DFT results

InBiO₂ [#194], -1.2% biaxial strain in the (11-20) plane by r²SCAN → lowest zone-center optical phonon frequency (negative if imaginary) 33.89 cm-1
Mg₃Ag₂Ga₄Al₂ [#164] by r²SCAN → shear modulus 30.0 GPa, modulus of elasticity 78.6 GPa, Poisson's ratio 0.31, crystal density 5.00 g cm⁻³, bulk modulus (K) 68.3 GPa, universal anisotropy index (5G_V/GR + KV/KR − 6) 0.49
LaMg3Sb3 [R-3], holes by r2SCAN + SOC (remark: The undoped crystal's own electrons and holes change the coefficient by 10 μV/K or more up to 10¹⁸ per cm³ at 900 K, and the second set's often at heavier doping and lower temperature too. Those values hang on the gap, and on giving electrons and holes the same relaxation time. r2SCAN usually makes a gap too narrow. HSE06 gives these bands a gap of 0.97 eV) → maximum power factor per unit relaxation time (PF/τ) for Seebeck magnitudes ≥ 100 μV/K at 300 K 3.1 ×10¹⁰ W/(m K² s)
orthorhombic perovskite SrUO₃ by r2SCAN+U → electron effective mass m* 2.20 m_e
Li2CuRuF8 [Cmmm] by r²SCAN → E_form -2.37 eV atom⁻¹
Ag2BiSbSe4 [Imma], F on Se's site, site 8i at 0.24 0.25 0.0, in the growth that favours it most by r2SCAN with HSE06 band edges (remark: further charges may be stable) → charge-state +1 formation energy (EF at the VB maximum) 0.55 eV, charge-state -1 formation energy (EF at the VB maximum) 1.81 eV
Sb2TeSe2 [R-3m] by HSE → calculated monolayer bandgap Eg 1.25 eV
MoFeIrPb [#160] by PBEsol+DMFT → max. long-lived d moment (PM state) 2.512 μB, maximum short-time (τ = 0) d-shell moment 2.739 μB
Hf₃TaRu₄ [#123] by r²SCAN → average volume per atom 16.5 Å^3/atom
Sr2NiAsN [P4/mmm] by r²SCAN → unscreened plasma energy of the conduction electrons 4.29 eV, minimum unscreened ħω_p over polarizations 1.16 eV, lowest plasmon energy ħω_pl 3.24 eV, interband absorption edge 0.46 eV, width of the transparent region above the plasmon frequency 0.00 eV, solar absorptance αs (opaque) 55 %
MgZnO₂ [#115], +2% uniaxial strain along [001] by mBJ → calculated band gap Eg 3.79 eV [measured: Mg0.5Zn0.5O (alloy): band gap = 4.5 eV (film, metastable solid solution)]
Sc₃Ni₂Zn₃ [#189] by r²SCAN → average volume per atom 16.5 Å^3/atom
crystalline Zr₃Cd–amorphous Al₂O₃ interface by r²SCAN (remark: a learned potential made the glass; this method failed its lab check) → effective workfunction Φ_eff 3.537 eV
Li3LaY2Se6 [C2/m] by r²SCAN → root-mean-square displacement of Li along one axis at 0 K 0.126 Å, root-mean-square displacement of La along one axis at 0 K 0.039 Å, root-mean-square displacement of Y along one axis at 0 K 0.042 Å, root-mean-square displacement of Se along one axis at 0 K 0.044 Å
Pd2Au [C2/c], (001) surface, 4.6 Å film by r²SCAN → mean nearest-neighbor separation 2.770 Å, vertical distance between the film's topmost and bottommost nuclei 2.451 Å, closest atom–atom distance 2.758 Å
Hf2ZrZn6 [P6/mmm] by r²SCAN (remark: metallic, and in good metals electrons carry most of the heat) → B/G ratio 1.55, longitudinal sound velocity vL 4.90 km/s, shear wave velocity 2.88 km/s, average speed of sound 3.20 km/s, Debye characteristic temperature 372 K, theoretical minimum κL 0.91 W m⁻¹ K⁻¹
Sn₃SeTe₂ [#164], +0.5% uniaxial strain along [0001] by r²SCAN → lattice constant a 4.421 Å, lattice constant c 10.85 Å, crystal density 6.242 g cm⁻³, mean nearest-neighbor separation 3.107 Å, d_min(Se–first shell) 3.040 Å, longest Se–X distance (X = first-shell neighbor) 3.040 Å
SrZn₂F₆ [#12], neutral vacant zinc site, 36-atom cell by r2SCAN+D3(BJ)-ATM → highest spin moment of any atom 0.267 μB
TaMoSe₄, chlorine-on-selenium substitution (next to 3 Ta) in a sheet, 1 in 24 by SG4 → calculated widest band gap in the vicinity of the Fermi level 1.010 eV, calculated E_gap (HOMO-LUMO) 0.000 eV
GdBi₄O₈ [#8] by r²SCAN → minimum bismuth–oxygen bond distance d_min 2.19 Å, minimum gadolinium–oxygen bond distance d_min 2.32 Å
SrSbO2Br [Cmcm] by r²SCAN → Vzz(Sr) 2.18 ×10²¹ V/m², (Vxx − Vyy)/Vzz at the Sr site 0.29, size of the Sr NMR quadrupolar coupling CQ 16.1 MHz, frequency of the uppermost Sr NQR line 2.66 MHz, Vzz(Sb) -28.4 ×10²¹ V/m², (Vxx − Vyy)/Vzz at the Sb site 0.23
CsIn₃Br₈ [#164] by HSE → calculated minimum direct band gap 3.01 eV, bandgap calculated with spin–orbit coupling (SOC) 2.67 eV
Sc₂Cr₄Zn₃C₃ [#15] by r²SCAN → plasma energy 0.77 eV, Fermi-surface rms average of vF 1.03 ×10⁵ m/s, ρλ 93.8 ×10⁻¹⁶ Ω m², lowest Drude plasma frequency 0.74 eV, largest intraband plasma frequency 0.84 eV, resistivity–mean free path product along the best axis 83.1 ×10⁻¹⁶ Ω m²
Y₂PtGe₂ [#127] by r²SCAN → optical reflectivity R at 450 nm 48 %, optical reflectivity R at 550 nm 48 %, optical reflectivity R at 633 nm 48 %, optical reflectivity R at 650 nm 48 %